Calculated properties

Q: What does DD-RSH-CAM give for Ho2 I2 Sn1 (space group R-3m, #166) (remark: 4f levels left out)?
A: The theoretical E_g is 0.22 eV.

Task: estimate the DFT (r2SCAN) result for ordered RuAl0.75In2.25 (space group P1, #1) (-1.2% isotropic strain within the (001) plane).
Answer: theoretical E_g 0.00 eV

Task: estimate the hybrid DFT (HSE06) result for FePt2Hg (space group P4/mmm) (on the lattice of FePt2Zn).
Answer: theoretical E_g 0.00 eV

Q: What does hybrid DFT (HSE06) give for Ce1 Na3 Se6 U2 (space group C2/m, #12)?
A: The theoretical E_g is 0.85 eV.

Q: What does DFT (r2SCAN) give for Cd1 K2 Si1 Te4 (space group I-42m, #121) (+2.4% shear, axes [110] and [001])?
A: The theoretical E_g is 1.43 eV.

Task: estimate the DFT (r2SCAN) result for Au2 Ca4 N1 (space group I4/mmm, #139).
Answer: theoretical E_g 0.00 eV

Task: estimate the hybrid DFT (HSE06) result for Ge1 Li2 Se4 Sn1 (space group Cm, #8).
Answer: theoretical E_g 2.09 eV

Task: estimate the hybrid DFT (HSE06) result for Al3 S14 Y6 (space group P3, #143).
Answer: theoretical E_g 0.00 eV

Q: What does DFT-PBEsol give for Ag1 Ca1 F1 Te1 (space group P4/nmm, #129)?
A: The theoretical E_g is 1.33 eV.

Q: What does r2SCAN+U+rVV10 give for Bi2 Cl8 Mn1 (space group C2/m, #12)?
A: The theoretical E_g is 2.78 eV.

Q: What does r2SCAN+D4 give for As4 Ga2 Si1 Zn1 (space group I-42m, #121) (-1% isotropic strain within the (100) plane)?
A: The theoretical E_g is 1.25 eV.

Q: What does hybrid DFT (HSE06) give for Am6 O12 W1 (space group R-3, #148)?
A: The theoretical E_g is 2.16 eV.

Task: estimate the hybrid DFT (HSE06) result for Ca2 N6 Np1 Y3 (space group C2/m, #12).
Answer: theoretical E_g 1.70 eV

Q: What does hybrid DFT (HSE06) give for Li2 Mg2 S6 U1 (space group C2/m, #12)?
A: The theoretical E_g is 2.14 eV.

Task: estimate the hybrid DFT (HSE06) result for GeSeS (space group P21/c).
Answer: theoretical E_g 2.90 eV

Task: estimate the r2SCAN+rVV10 result for Ca3 Pt1 (space group Cmcm, #63).
Answer: theoretical E_g 0.00 eV

Q: What does DFT (r2SCAN) give for Al2 Ce2 Sn1 (space group Cmcm, #63)?
A: The theoretical E_g is 0.00 eV.

Task: estimate the r2SCANh result for Ag1 Al7 Ge1 P8 S8 Zn7 (space group R3m, #160).
Answer: theoretical E_g 1.59 eV

Task: estimate the hybrid DFT (HSE06) result for Na3 S6 Sb2 Sc1 (space group C2/m, #12).
Answer: theoretical E_g 2.02 eV

Task: estimate the hybrid DFT (HSE06) result for C2 Cr1 Mo1 Ta1 V1 (space group P4mm, #99).
Answer: theoretical E_g 0.00 eV

Q: What does HISS give for Al2 Pd1 Pt8 (space group C2/m, #12)?
A: The theoretical E_g is 0.00 eV.

In the lab, unstrained Zn2SiO4 (willemite, R-3) shows a band gap of 5.4 eV.
Task: estimate the DFT (r2SCAN) result for zinc silicate (Zn2SiO4) (space group I-42m, #121) (uniaxially strained by +0.5% along [001]).
Answer: theoretical E_g 3.27 eV

Task: estimate the hybrid DFT (HSE06) result for Ag1 Au5 (space group Cmmm, #65) (uniaxially strained by +1% along [010]).
Answer: theoretical E_g 0.00 eV

Task: estimate the GW (G0W0 from r2SCAN) result for ordered ZnTe0.75Se0.25 (space group P-43m, #215).
Answer: theoretical E_g 2.38 eV